formula & space group & case & experiment & method & result \\
\hline
ZnSnAsSb & I212121, no. 24 & - & - & r2SCAN meta-GGA & min. optical phonon freq. at Γ (imag. as negative) 55.83 1/cm; average κ_L at room temperature 11.27 W/(m K); average lattice thermal conductivity of the isotopically pure crystal at room temperature 11.51 W/(m K) \\
TaHfWMo & P4mm, no. 99 & - & - & DFT (PBEsol) & min. optical phonon freq. at Γ (imag. as negative) 100.2 1/cm; basal-plane resistivity due to electron-phonon scattering at room temperature 13.10 μΩ·cm; phonon resistivity ρ_ph parallel to c at room temperature 14.24 μΩ·cm; electron-phonon coupling parameter 0.719; electron mean free path λ (300 K) 4.702 nm \\
SrMoO4 (strontium molybdate) & Cmcm, no. 63 & - & SrMoO4 (scheelite, I41/a): thermal conductivity 0.04 W/(cm K) (single crystal, along a) & r2SCAN meta-GGA & min. optical phonon freq. at Γ (imag. as negative) 32.97 1/cm; average κ_L at room temperature 3.441 W/(m K); average lattice thermal conductivity of the isotopically pure crystal at room temperature 3.457 W/(m K) \\
Ti4MoWAl6 & C2/m, no. 12 & under uniaxial strain of +1.6% in the [010] direction, other dimensions fixed & - & r2SCAN meta-GGA & min. optical phonon freq. at Γ (imag. as negative) 115.4 1/cm \\
Y2Sc2Se3S & Pm, no. 6 & -3% (001) biaxial strain & - & PET-OMat-S (machine-learned potential) & min. optical phonon freq. at Γ (imag. as negative) 97.22 1/cm \\
Cu3Hg2In3Te8 & P-4, no. 81 & - & - & r2SCAN meta-GGA & min. optical phonon freq. at Γ (imag. as negative) 23.20 1/cm \\
LaSe2 (lanthanum diselenide) & Immm, no. 71 & ε_biax = +2.25% in the (010) plane, all other strains zero & - & r2SCAN meta-GGA & min. optical phonon freq. at Γ (imag. as negative) -48.77 1/cm; relative permittivity ε_r (electronic contribution, averaged over directions) 6.315; n_∞ (orientational average) 2.513 \\
Ti2Nb2SeS & Imma, no. 74 & [010], [001] shear strain component = +1.12% & - & rVV10 & min. optical phonon freq. at Γ (imag. as negative) 67.07 1/cm \\